Formula  Space group  System  Method  Remark  Result  lab value
XeF3(10-1) (P21/c)/InP(111)B (F-43m) interface  -  -  r2SCAN+rVV10  -  shortest interfacial contact distance 1.60 angstrom  -
α-Bi5O7I  -  -  r2SCAN+rVV10  -  magnetic moment 0.00 μ_B/atom  -
NiV2O6 (nickel metavanadate)  C2/m  at a temperature of 300 K  r2SCAN+U  -  median vg of heat-carrying phonons along the κ_max direction 3.1 km/s; median relaxation time of heat-carrying phonons along the highest-κ direction 1.8 ps  -
Sr2CaP2  Ibam  S on the P site, defect formation energy minimized over growth conditions  r2SCAN+rVV10 with HSE06 band edges  further charges may be stable  midgap formation energy 0.54 eV  -
BeCdGe2As4  I-4  -  HSE06 + spin-orbit coupling  -  Seebeck coefficient α at 600 K without doping -234 uV/K; Seebeck coefficient α at 900 K without doping -153 uV/K  -
CaMo3(BO3)4  C2  -  r2SCAN+U  -  effective density of states for holes at T = 300 K 3.1e+20 per cm³; splitting between the top valence band and the next same-spin band 0.08 eV; absolute energy difference between the majority- and minority-spin VBMs 1.54 eV  -
Y2MoC2  P42/mnm  -  r2SCAN  -  ⟨ε2^inter⟩ (800–2500 nm) 23  -
TaPd6Cu  P4/mmm  -  r2SCAN  -  bulk elastic modulus 197 GPa  -
Rh2Sn  Pnma  (100) surface, ending in Rh over Rh  r2SCAN  -  outward displacement of the outermost Rh atoms relative to the slab centre -0.47 angstrom  -
LaYIr2Ge4  Immm  -  r2SCAN  -  DOS(EF) 0.37 per eV per atom  -
ScZrP2  R-3m  -  r2SCAN  -  lattice parameter along the a axis 3.740 angstrom; unit-cell parameter c 18.41 angstrom; ρ_calc 4.426 g/cm³; avg. NN distance rNN 2.647 angstrom; shortest interatomic distance 2.645 angstrom  -
MgPt5As  P4/mmm  -  r2SCAN  -  compressive thermal stress along a per unit temperature rise in a fixed cell at 300 K 5.8 MPa/K; ∂Pb/∂T at constant strain at 300 K 5.8 MPa/K; thermal pressure coefficient along the c axis at 300 K 6.0 MPa/K  -
scheelite-type sodium cerium molybdate  I-4  -  r2SCAN+U shifted to the HSE06 gap  -  n(E ⊥ c) at 589 nm 2.10; refractive index nc at 589 nm 2.05  -
Zn2TeSe  P-4m2  -  HSE06  -  calculated direct gap Eg,dir 1.979 eV; hole conductivity effective mass (directional harmonic mean) 0.272 m_0  ZnSe0.5Te0.5 (alloy, F-43m): band gap = 2.12 eV
Cu5O2(PO4)2(001) surface  P-1  top layer 2 O, then Cu  r2SCAN  -  mean in-plane tensile surface stress 0.8 N/m  -
orthorhombic MgB12C2  -  -  r2SCAN  -  EFG tensor eigenvalue Vzz for Mg 1.06 ×10²¹ V/m²; Mg quadrupolar asymmetry parameter ηQ 0.52; size of the Mg NMR quadrupolar coupling CQ 5.08 MHz; highest NQR transition frequency for Mg 1.45 MHz; EFG tensor eigenvalue Vzz for C 2.60 ×10²¹ V/m²; C quadrupolar asymmetry parameter ηQ 0.02  -
Sr(SeH)I  P63mc  -  r2SCAN+rVV10  -  atomic volume 31.3 Å^3/atom  -
KCa2Br5  Immm  -  r2SCAN + spin-orbit coupling  -  valence-band spin splitting Δv 0.00 meV; valence-band spin-splitting strength αv 0.00 eV Å; magnitude of the conduction-band spin splitting 0.00 meV; conduction-band spin-splitting coefficient α 0.00 eV Å  -
MgGaAlTe3Se  P1  at a temperature of 600 K  r2SCAN+rVV10  -  κL along a 2.3 W m-1 K-1; LTC along the b-axis 2.3 W m-1 K-1; κph ∥ c 2.8 W m-1 K-1  -
AgSbTe  C2/m  -  r2SCAN+rVV10  -  mean atoms-in-molecules (AIM) charge on Ag 0.00 e; mean atoms-in-molecules (AIM) charge on Sb 0.27 e; mean atoms-in-molecules (AIM) charge on Te -0.26 e  -
CsCl-type AlY  -  -  optB88-vdW  -  bulk elastic modulus 64 GPa  -
CuNi2Mn3(PO4)6  P1  -  r2SCAN+U  -  energy above the convex hull 57 meV atom⁻¹; ρ_calc 3.71 g/cm³  -
SrNb4O6(001) (P4/mmm)/PtTe2(0001) (P-3m1) interface  -  -  r2SCAN+rVV10  -  work of interfacial separation 0.96 J/m²; shortest interfacial contact distance 3.20 angstrom; contact potential difference (CPD) -2.73 eV  -
CsPbVSe4  P213  spin polarisation off  r2SCAN+rVV10  -  ρ_calc 5.08 g/cm³; atomization energy per atom 3.70 eV atom⁻¹  -